Simulation summary

With r²SCAN, we obtain for Sc2Cu [Cmcm] an ε′(633 nm) of -2.0 and an ε″(633 nm) of 13.